| Formula | Theory | Remark | out-of-plane high-frequency dielectric constant of the film |
|---|---|---|---|
| Pmc21 AlGaN2(010) on P63/mmc Ti(10-11), which rearranged | r2SCAN+rVV10 | this method missed its lab check | 4.75 |